First-principles data

K₃CeNp₂Se₆ (No. 12) | r2SCAN+rVV10 | CB effective mass me* at 6° from the a* direction 0.63 m0 | electron m* at 6° relative to the c axis 0.98 m0 | b-axis electron effective mass 1.1 m0
TiRhIrGa (No. 216) | DFT-r2SCAN | magnetization 0.18 T | degree of spin polarisation at the Fermi energy 36 %
Sr2CuTe2F2 (P-4m2) | DFT-r2SCAN | one-dimensional r.m.s. amplitude of vibration of strontium atoms at 298 K 0.122 angstrom | one-dimensional r.m.s. amplitude of vibration of copper atoms at 298 K 0.127 angstrom | one-dimensional r.m.s. amplitude of vibration of tellurium atoms at 298 K 0.118 angstrom | one-dimensional r.m.s. amplitude of vibration of fluorine atoms at 298 K 0.122 angstrom
CeY₂S₅ (No. 63) | r2SCAN with spin–orbit coupling | r²SCAN bandgap including SOC 0.89 eV
hexagonal lanthanum oxide, point defect Hᵢ | DFT-r2SCAN | metastable transition level ε(+/0) measured from the VBM 3.93 eV | metastable transition level ε(0/-) measured from the VBM 1.16 eV
Sc₂NiCu (No. 123) | DFT-r2SCAN | real part of the dielectric function at 633 nm -0.33 | Im(ε) at 633 nm 7.6
Y₅CuZn₄ (No. 123) | DFT-r2SCAN | EFG Vzz (Cu) -0.26 ×10²¹ V/m² | Cu-site field-gradient asymmetry parameter 0.00 | absolute value of the nuclear quadrupole coupling constant of copper 1.40 MHz | max. NQR freq. (Cu) 0.701 MHz
Sr₂CuO₂Br (No. 166) | DFT-r2SCAN | m*_DOS (electrons) 1.6 m0 | conduction band effective density of states Nc at 300 K 5.3e+19 cm⁻³ | spacing of the two lowest CBs 1.42 eV | hole effective mass mp* 18 m0 | valence band DOS mass 26 m0 | NV (300 K) 3.3e+21 cm⁻³
Ba₄Pd₂PtO₁₀ (No. 14) | r2SCAN shifted to the HSE06 gap | refractive index at 589 nm normal to the bc plane 2.55 | refractive index at 589 nm for light polarized along c 2.65 | n (E ∥ b, λ = 589 nm) 2.75
BaYCd₄ (No. 191) | DFT-r2SCAN | total magnetic moment per atom 0.00 μB/atom
InAl3AsSb3 (Cm), at 2 GPa | PET-OMat-S (machine-learned potential) | softest optical mode frequency at q = 0 (negative if unstable) 30.44 1/cm
AgAlSeS (No. 9), point defect Va_Se | r2SCAN with HSE06 band edges | ZPL energy for hole capture by the -1 charge state 2.20 eV | lattice relaxation energy for hole capture by the -1 charge state 0.33 eV | mean phonon energy ħω for hole capture at q = -1 28 meV | lower-bound Huang-Rhys factor for capture of a hole by the defect with charge -1 11.8 | classical activation barrier to radiationless hole capture at a centre of charge -1 2.66 eV | luminescence peak if a centre of charge -1 captures a hole radiatively 1.87 eV
YScZn4 (F-43m) | DFT-r2SCAN | real part of the dielectric function at 633 nm -9.2 | Im(ε) at 633 nm 13
(010) dihafnium nitride surface (No. 58), Hf termination above N | DFT-r2SCAN | perpendicular relaxation of the outermost hafnium atoms away from the slab's central plane -0.18 angstrom
CeFeSi2 (P-1) | DFT-r2SCAN | maximum sphere-projected spin moment 1.34 μB
SrZnB2O5 (C2) | r2SCAN+D4 | softest optical mode frequency at q = 0 (negative if unstable) 103.0 1/cm | ⟨ε∞⟩ 2.894 | direction-averaged n(0) 1.701